Computed values

r²SCAN run on V7Fe6 (R-3m) finished: energy above the convex hull = 107 meV atom⁻¹, atomization energy per atom = 4.67 eV atom⁻¹, density of states at the Fermi level = 0.85 per eV per atom, unenhanced Sommerfeld coefficient γ = 26.0 mJ/(mol K²), density = 7.17 g/cm³
r²SCAN run on LaAuIn (Imm2, no. 44) finished: energy above the convex hull = 18 meV atom⁻¹, atomization energy per atom = 4.10 eV atom⁻¹, density of states at the Fermi level = 0.44 per eV per atom, unenhanced Sommerfeld coefficient γ = 3.15 mJ/(mol K²), density = 9.62 g/cm³, formation enthalpy with spin-orbit coupling = -0.867 eV atom⁻¹
r2SCAN+U run on YCu3Ti4O12 (Im-3, no. 204) finished: energy above the convex hull = 35 meV atom⁻¹, density of states at the Fermi level = 0.29 per eV per atom, unenhanced Sommerfeld coefficient γ = 13.4 mJ/(mol K²), density = 5.39 g/cm³
r²SCAN run on CaGeSi (P2/m) finished: energy above the convex hull = 16 meV atom⁻¹, atomization energy per atom = 4.03 eV atom⁻¹, density of states at the Fermi level = 0.17 per eV per atom, unenhanced Sommerfeld coefficient γ = 1.20 mJ/(mol K²), density = 3.37 g/cm³
r2SCAN+rVV10 run on K8SrPo6 (I-42m, no. 121) finished: energy above the convex hull = 14 meV atom⁻¹, atomization energy per atom = 2.71 eV atom⁻¹, density of states at the Fermi level = 0.32 per eV per atom, unenhanced Sommerfeld coefficient γ = 11.2 mJ/(mol K²), density = 4.56 g/cm³, formation enthalpy with spin-orbit coupling = -1.041 eV atom⁻¹
r²SCAN run on ScWFe4 (F-43m) finished: energy above the convex hull = 155 meV atom⁻¹, atomization energy per atom = 5.04 eV atom⁻¹, density of states at the Fermi level = 0.76 per eV per atom, unenhanced Sommerfeld coefficient γ = 10.80 mJ/(mol K²), density = 9.25 g/cm³, formation enthalpy with spin-orbit coupling = 0.073 eV atom⁻¹
r²SCAN run on SrMg9In3 (C2/m, no. 12) finished: energy above the convex hull = 32 meV atom⁻¹, atomization energy per atom = 2.02 eV atom⁻¹, density of states at the Fermi level = 0.36 per eV per atom, unenhanced Sommerfeld coefficient γ = 10.9 mJ/(mol K²), density = 3.40 g/cm³
r²SCAN run on Sr2IrGe2 (C2/m, no. 12) finished: energy above the convex hull = 49 meV atom⁻¹, atomization energy per atom = 4.35 eV atom⁻¹, density of states at the Fermi level = 0.51 per eV per atom, unenhanced Sommerfeld coefficient γ = 6.00 mJ/(mol K²), density = 6.83 g/cm³, formation enthalpy with spin-orbit coupling = -0.650 eV atom⁻¹
r²SCAN run on Ba2In5Ge3 (P-4m2, no. 115) finished: energy above the convex hull = 67 meV atom⁻¹, atomization energy per atom = 3.17 eV atom⁻¹, density of states at the Fermi level = 0.32 per eV per atom, unenhanced Sommerfeld coefficient γ = 7.6 mJ/(mol K²), density = 6.36 g/cm³
r²SCAN run on TlTe2O6 (Fd-3m, no. 227) finished: energy above the convex hull = 24 meV atom⁻¹, atomization energy per atom = 3.62 eV atom⁻¹, density of states at the Fermi level = 0.03 per eV per atom, unenhanced Sommerfeld coefficient γ = 0.72 mJ/(mol K²), density = 6.57 g/cm³, formation enthalpy with spin-orbit coupling = -0.956 eV atom⁻¹
r²SCAN run on CaRh2Zn2B (P4/mmm, no. 123) finished: energy above the convex hull = 39 meV atom⁻¹, atomization energy per atom = 4.22 eV atom⁻¹, density of states at the Fermi level = 0.35 per eV per atom, unenhanced Sommerfeld coefficient γ = 5.04 mJ/(mol K²), density = 6.81 g/cm³
r²SCAN run on MgNiAl (Pnma, no. 62) finished: energy above the convex hull = 135 meV atom⁻¹, atomization energy per atom = 3.63 eV atom⁻¹, density of states at the Fermi level = 0.42 per eV per atom, unenhanced Sommerfeld coefficient γ = 2.94 mJ/(mol K²), density = 4.05 g/cm³
r²SCAN run on TiPd6Cu5 (Cmmm) finished: energy above the convex hull = 0.0 meV atom⁻¹, atomization energy per atom = 4.36 eV atom⁻¹, density of states at the Fermi level = 0.34 per eV per atom, unenhanced Sommerfeld coefficient γ = 9.5 mJ/(mol K²), density = 10.29 g/cm³
r²SCAN run on La2CuGe6 (Amm2, no. 38) finished: energy above the convex hull = 68 meV atom⁻¹, atomization energy per atom = 4.38 eV atom⁻¹, density of states at the Fermi level = 0.27 per eV per atom, unenhanced Sommerfeld coefficient γ = 5.76 mJ/(mol K²), density = 6.67 g/cm³
r²SCAN run on Mg3RhCu2 (P-3m1) finished: energy above the convex hull = 60 meV atom⁻¹, atomization energy per atom = 3.28 eV atom⁻¹, density of states at the Fermi level = 0.36 per eV per atom, unenhanced Sommerfeld coefficient γ = 5.16 mJ/(mol K²), density = 5.59 g/cm³
r²SCAN run on ScHf3C4 (P2/c, no. 13) finished: energy above the convex hull = 43 meV atom⁻¹, atomization energy per atom = 7.62 eV atom⁻¹, density of states at the Fermi level = 0.28 per eV per atom, unenhanced Sommerfeld coefficient γ = 5.20 mJ/(mol K²), density = 10.41 g/cm³, formation enthalpy with spin-orbit coupling = -0.921 eV atom⁻¹
r²SCAN run on Y2AuGe2 (P4/mbm, no. 127) finished: energy above the convex hull = 62 meV atom⁻¹, atomization energy per atom = 4.76 eV atom⁻¹, density of states at the Fermi level = 0.44 per eV per atom, unenhanced Sommerfeld coefficient γ = 5.20 mJ/(mol K²), density = 8.10 g/cm³, formation enthalpy with spin-orbit coupling = -0.887 eV atom⁻¹
r2SCAN+U run on SrNi2Fe2O7 (I4/mmm) finished: energy above the convex hull = 90 meV atom⁻¹, density of states at the Fermi level = 0.19 per eV per atom, unenhanced Sommerfeld coefficient γ = 5.4 mJ/(mol K²), density = 5.57 g/cm³
r²SCAN run on NaCu2Te2 (P-3m1, no. 164) finished: energy above the convex hull = 10 meV atom⁻¹, atomization energy per atom = 3.09 eV atom⁻¹, density of states at the Fermi level = 0.57 per eV per atom, unenhanced Sommerfeld coefficient γ = 6.75 mJ/(mol K²), density = 5.72 g/cm³, formation enthalpy with spin-orbit coupling = -0.402 eV atom⁻¹
r²SCAN run on BaAgSn3 (I4mm) finished: energy above the convex hull = 0.0 meV atom⁻¹, atomization energy per atom = 3.38 eV atom⁻¹, density of states at the Fermi level = 0.25 per eV per atom, unenhanced Sommerfeld coefficient γ = 2.90 mJ/(mol K²), density = 6.88 g/cm³, formation enthalpy with spin-orbit coupling = -0.443 eV atom⁻¹
r²SCAN run on Fe2Ir3 (R-3m, no. 166) finished: energy above the convex hull = 88 meV atom⁻¹, atomization energy per atom = 6.22 eV atom⁻¹, density of states at the Fermi level = 0.88 per eV per atom, unenhanced Sommerfeld coefficient γ = 10.40 mJ/(mol K²), density = 16.92 g/cm³, formation enthalpy with spin-orbit coupling = -0.085 eV atom⁻¹
r²SCAN run on SrZn2In2 (I4/mmm, no. 139) finished: energy above the convex hull = 77 meV atom⁻¹, atomization energy per atom = 2.25 eV atom⁻¹, density of states at the Fermi level = 0.34 per eV per atom, unenhanced Sommerfeld coefficient γ = 4.05 mJ/(mol K²), density = 6.14 g/cm³
r²SCAN run on TaV2Sb (P42/mmc, no. 131) finished: energy above the convex hull = 70 meV atom⁻¹, atomization energy per atom = 5.13 eV atom⁻¹, density of states at the Fermi level = 0.35 per eV per atom, unenhanced Sommerfeld coefficient γ = 3.28 mJ/(mol K²), density = 10.4 g/cm³, formation enthalpy with spin-orbit coupling = -0.169 eV atom⁻¹
r²SCAN run on Y5Pt6 (Cmmm, no. 65) finished: energy above the convex hull = 48 meV atom⁻¹, atomization energy per atom = 6.24 eV atom⁻¹, density of states at the Fermi level = 0.57 per eV per atom, unenhanced Sommerfeld coefficient γ = 14.9 mJ/(mol K²), density = 11.13 g/cm³, formation enthalpy with spin-orbit coupling = -1.232 eV atom⁻¹
r²SCAN run on Nd2PdGa12 (P4/nbm, no. 125) finished: energy above the convex hull = 0.0 meV atom⁻¹, density of states at the Fermi level = 0.24 per eV per atom, unenhanced Sommerfeld coefficient γ = 8.5 mJ/(mol K²), density = 7.17 g/cm³
r2SCAN+rVV10 run on InZrS2 (P3m1) finished: energy above the convex hull = 49 meV atom⁻¹, atomization energy per atom = 5.00 eV atom⁻¹, density of states at the Fermi level = 0.47 per eV per atom, unenhanced Sommerfeld coefficient γ = 4.40 mJ/(mol K²), density = 4.71 g/cm³
r²SCAN run on Sc2AgGa9 (P4/mmm, no. 123) finished: energy above the convex hull = 76 meV atom⁻¹, atomization energy per atom = 3.31 eV atom⁻¹, density of states at the Fermi level = 0.35 per eV per atom, unenhanced Sommerfeld coefficient γ = 10.0 mJ/(mol K²), density = 6.67 g/cm³
r²SCAN run on CoNiIr4 (Cmc21) finished: energy above the convex hull = 57 meV atom⁻¹, atomization energy per atom = 6.26 eV atom⁻¹, density of states at the Fermi level = 1.10 per eV per atom, unenhanced Sommerfeld coefficient γ = 15.60 mJ/(mol K²), density = 18.62 g/cm³, formation enthalpy with spin-orbit coupling = 0.035 eV atom⁻¹
r²SCAN run on Hf2TaVGe2 (Immm, no. 71) finished: energy above the convex hull = 0.0 meV atom⁻¹, atomization energy per atom = 6.19 eV atom⁻¹, density of states at the Fermi level = 0.41 per eV per atom, unenhanced Sommerfeld coefficient γ = 5.76 mJ/(mol K²), density = 11.78 g/cm³, formation enthalpy with spin-orbit coupling = -0.671 eV atom⁻¹
r²SCAN run on IrGeAs (P21/c) finished: energy above the convex hull = 6 meV atom⁻¹, atomization energy per atom = 5.03 eV atom⁻¹, density of states at the Fermi level = 0.03 per eV per atom, unenhanced Sommerfeld coefficient γ = 0.21 mJ/(mol K²), density = 11.03 g/cm³, formation enthalpy with spin-orbit coupling = -0.395 eV atom⁻¹
r²SCAN run on K6SbF12 (R-3, no. 148) finished: energy above the convex hull = 66 meV atom⁻¹, atomization energy per atom = 3.62 eV atom⁻¹, density of states at the Fermi level = 0.64 per eV per atom, unenhanced Sommerfeld coefficient γ = 28.7 mJ/(mol K²), density = 2.46 g/cm³, formation enthalpy with spin-orbit coupling = -2.657 eV atom⁻¹
r²SCAN run on MgNi2Ir (Cmmm) finished: energy above the convex hull = 106 meV atom⁻¹, atomization energy per atom = 4.65 eV atom⁻¹, density of states at the Fermi level = 0.85 per eV per atom, unenhanced Sommerfeld coefficient γ = 8.04 mJ/(mol K²), density = 10.99 g/cm³, formation enthalpy with spin-orbit coupling = -0.121 eV atom⁻¹